{"formula": "Ba1 Ca2 Se8 Sr1", "sg": "No. 89", "case": "lattice parameters set to BaSrCa₂Te₈ values", "xc": "GGA-PBEsol", "directional harmonic mean hole mass ⟨1/mh*⟩⁻¹ [mₑ]": 0.507}
{"formula": "Al5 As1 P2 Sb2", "sg": "No. 44", "case": "pressurized to 6 GPa", "xc": "mBJ", "directional harmonic mean hole mass ⟨1/mh*⟩⁻¹ [mₑ]": 0.315}
{"formula": "Y2ScInN4", "sg": "I4/mmm", "xc": "r²SCAN", "directional harmonic mean hole mass ⟨1/mh*⟩⁻¹ [mₑ]": 0.340}
{"formula": "As1 Nb1 O4", "sg": "No. 2", "case": "two-dimensional (2D) nanosheet, 1 monolayer", "xc": "r2SCAN+D3(BJ)-ATM", "directional harmonic mean hole mass ⟨1/mh*⟩⁻¹ [mₑ]": 1.934}
{"formula": "Br1 Cl2 Tl1", "sg": "No. 8", "xc": "LDA", "remark": "doubtful", "directional harmonic mean hole mass ⟨1/mh*⟩⁻¹ [mₑ]": 1.962}
{"formula": "Mo1 O8 W3", "sg": "No. 25", "xc": "HSE06+D3(BJ)", "directional harmonic mean hole mass ⟨1/mh*⟩⁻¹ [mₑ]": 0.459, "G_VRH [GPa]": 74.20, "E_VRH [GPa]": 187.9, "maximum phonon frequency at Γ (simulation cell) [cm^-1]": 773.9, "Poisson's ratio from the Hill-averaged bulk and shear moduli": 0.266}
{"formula": "KScTi2O6", "sg": "Imm2", "xc": "AM05", "directional harmonic mean hole mass ⟨1/mh*⟩⁻¹ [mₑ]": 0.965}
{"formula": "RbKCaH4", "sg": "I4mm", "xc": "PBEsol+D3(BJ)", "directional harmonic mean hole mass ⟨1/mh*⟩⁻¹ [mₑ]": 1.867, "G_VRH [GPa]": 14.92, "E_VRH [GPa]": 36.49, "elastic stiffness c11 [GPa]": 50.44, "elastic stiffness c12 [GPa]": 7.27}
{"formula": "Ba2LaBiO6", "sg": "R-3", "xc": "HSE", "remark": "doubtful", "directional harmonic mean hole mass ⟨1/mh*⟩⁻¹ [mₑ]": 1.103}
{"formula": "O3 Se1", "sg": "No. 114", "case": "pressurized to 4 GPa", "xc": "TASK", "remark": "doubtful", "directional harmonic mean hole mass ⟨1/mh*⟩⁻¹ [mₑ]": 6.636}
{"formula": "O1 Sb2 Sr4", "sg": "No. 107", "xc": "GGA-PBEsol", "directional harmonic mean hole mass ⟨1/mh*⟩⁻¹ [mₑ]": 0.268, "G_VRH [GPa]": 27.33, "E_VRH [GPa]": 67.43, "elastic stiffness c11 [GPa]": 92.36, "elastic stiffness c12 [GPa]": 21.99}
{"formula": "RbGaGeBr2Cl4", "sg": "C2", "xc": "r²SCAN", "directional harmonic mean hole mass ⟨1/mh*⟩⁻¹ [mₑ]": 3.634, "maximum phonon frequency at Γ (simulation cell) [cm^-1]": 263.9}
{"formula": "Na1 Rh1 Te2", "sg": "No. 166", "xc": "LDA", "remark": "doubtful: the gap is so narrow that the bands may be inverted", "directional harmonic mean hole mass ⟨1/mh*⟩⁻¹ [mₑ]": 0.564}
{"formula": "K1 Nb1 O3", "sg": "No. 38", "xc": "LMBJ", "remark": "doubtful", "directional harmonic mean hole mass ⟨1/mh*⟩⁻¹ [mₑ]": 1.944}
{"formula": "Ti2SnS6", "sg": "P-3m1", "xc": "LAK", "directional harmonic mean hole mass ⟨1/mh*⟩⁻¹ [mₑ]": 0.909}
{"formula": "Al3 In2 P5", "sg": "No. 160", "case": "(0001) plane strained biaxially by -1%", "xc": "LDA", "directional harmonic mean hole mass ⟨1/mh*⟩⁻¹ [mₑ]": 0.287}